Simulation summary

Task: estimate the DFT-r2SCAN result for α-zinc pyrovanadate.
Answer: strongest Raman line 928 cm-1, strongest Raman line percent of area 47, strongest Raman line efficiency 930 ×10⁻⁹ per cm per sr, total Raman efficiency 2000 ×10⁻⁹ per cm per sr and mean electronic permittivity 4.15

Task: estimate the DFT-r2SCAN result for Bi6SeO12 [R-3].
Answer: strongest Raman line 89 cm-1, strongest Raman line percent of area 33, strongest Raman line efficiency 2100 ×10⁻⁹ per cm per sr, total Raman efficiency 6400 ×10⁻⁹ per cm per sr and mean electronic permittivity 5.92

Q: What does DFT-r2SCAN give for lanthanum formate [R3m]?
A: The strongest Raman line is 3021 cm-1, the strongest Raman line percent of area is 22, the strongest Raman line efficiency is 90 ×10⁻⁹ per cm per sr, the total Raman efficiency is 420 ×10⁻⁹ per cm per sr and the mean electronic permittivity is 2.91.

Task: estimate the DFT-r2SCAN result for Mg3BeAl8O16 [P63mc].
Answer: strongest Raman line 418 cm-1, strongest Raman line percent of area 17 and mean electronic permittivity 2.92

Q: What does DFT-r2SCAN give for Sc2P3N7 [P-421m]?
A: The strongest Raman line is 189 cm-1, the strongest Raman line percent of area is 25, the strongest Raman line efficiency is 150 ×10⁻⁹ per cm per sr, the total Raman efficiency is 600 ×10⁻⁹ per cm per sr and the mean electronic permittivity is 5.48.